Pt2SnSb (Pnma) | DFT (r2SCAN) | cell volume per atom 21 Å^3/atom